DFT results

formula; space group; method; volume of the unit cell [Å³]; number of formula units Z
SrCa3SiN4; I41/a; DFT-HSE06; 2275; 16